roquesite (copper indium sulfide) by PBEsol -> volume of the conventional unit cell 332.0 Å³, number of atoms in the cell 16, volume per atom 20.75 Å³
Ca1 Mo1 O6 Pb2 (No. 12) by HISS -> conventional cell volume 280.2 Å³, number of atoms in the cell 20
F1 Mo1 Nb15 O40 (No. 5) by r2SCAN -> conventional cell volume (Z = 2) 1589 Å³, volume per atom 13.94 Å³
Al2 Cu1 Ru1 (No. 225) by r2SCAN -> cell volume (16 atoms) 209.0 Å³
Al8 Cu4 Y1 (No. 139) by PBEsol -> volume of the conventional unit cell (26 atoms) 388.0 Å³, volume per atom 14.92 Å³
Mg7Hf(BO3)6 (R-3) by r2SCAN -> volume of the conventional unit cell (hexagonal axes, Z = 3) 956.2 Å³
Ge3 Si7 (No. 44) by GFN1-xTB (tight binding) -> cell volume V 452.6 Å³, number of formula units Z 2
La4 Ni1 Pd3 Zn2 (No. 8) by PBEsol -> unit cell volume 429.0 Å³, number of atoms in the cell 20